Computed values

Sn6AgPt [No. 148]
functional: GGA-PBEsol
unit cell volume (hexagonal axes, 24 atoms): 588.2 Å³
volume per atom: 24.51 Å³

Co3Fe5 [No. 229]
functional: r²SCAN
unit-cell volume (Z = 2): 182.4 Å³
volume per atom: 11.40 Å³

GePbCSn [No. 156]
functional: SevenNet-0 (machine-learned potential)
unit cell volume: 180.0 Å³
number of formula units Z: 2

Ti2Se [No. 194]
functional: CHGNet 0.3.0 (machine-learned potential)
cell volume: 105.0 Å³
number of formula units Z: 2
volume per atom: 17.50 Å³